PET-OMat-S (machine-learned potential) predicts that Pb2SnS2Se (space group I4/mmm, #139) (+0.75% biaxial strain parallel to (001)) has a strain-induced change in total energy of 1.196 meV/atom and an average in-plane stress (tensile positive) of 0.918 GPa.

PBEsol predicts that In2ScN3 (space group Cmc21) has a calculated band-gap energy of 1.53 eV.

PBE gives Lu3Ir7B2 (space group R-3m, #166) (NM calculation) an E_form of -0.71 eV atom⁻¹.

r2SCAN gives LaZn2 (space group Imma, #74) a net magnetic moment μ of 0.00 μ_B/atom.

PBEsol predicts that Zr3AlO (space group Pm-3m) has a net magnetic moment μ of 0.00 μ_B/atom.

PBEsol gives CaAlSiH (space group P3m1, #156) (-1% biaxial strain parallel to (0001)) (remark: doubtful: the gap is so narrow that the bands may be inverted) a hole eff. mass (directional harmonic avg.) of 0.266 mₑ.

PBE gives bismuth telluride (space group Fddd, #70) a volumetric mass density of 7.02 g/cm3, an energy relative to competing phases of 161 meV/atom, a cohesive energy Ec of 2.54 eV atom⁻¹ and a total density of states (TDOS) at EF of 0.39 per eV per atom. As measured, Bi2Te3 (R-3m) has a cohesive energy of 2.34 eV per atom (heats of formation). As measured, Bi2Te3 (tetradymite structure, R-3m) has a density of 7.86 g/cm³ (from X-ray cell).

HSE06@PBE predicts that Mg3Sb2 (space group C2/m) has a calculated band-gap energy of 0.54 eV. In experiments on Mg3Sb2 (hexagonal, P-3m1), the band gap is 0.82 eV.